{"formula": "MgRh2NiC", "sg": "P4/mmm", "xc": "DFT (LDA)", "energy of formation [eV per atom]": -0.26}
{"formula": "Sr₅Ge₂N₆", "sg": "C2/c", "case": "p-type transport", "xc": "r2SCAN + spin-orbit coupling", "Seebeck coefficient at 300 K (doping 1e+18 per cm³) [μV/K]": 599, "Seebeck coefficient at 300 K (doping 1e+19 per cm³) [μV/K]": 401, "Seebeck coefficient at 300 K (doping 1e+20 per cm³) [μV/K]": 207}
{"formula": "Pb₄As₂O", "sg": "I4mm", "xc": "DFT (PBEsol)", "lowest optical phonon at the zone centre (negative if imaginary) [cm⁻¹]": -49.23}
{"formula": "Be2SnGePAs3", "sg": "P1", "case": "at 0.5 GPa", "xc": "GLLB-SC", "hole mass (harmonic mean over directions) [m_e]": 0.206}